{"formula": "tungsten sulfoselenide", "sg": "P-3m1", "xc": "PBE+D3(BJ)", "volume of the conventional unit cell (Z = 2) [Å³]": 111.7}
{"formula": "Mg6ZnAl", "sg": "Cmmm", "xc": "DFT (PBEsol)", "volume of the conventional unit cell (16 atoms) [Å³]": 322.5, "volume per atom [Å³]": 20.16}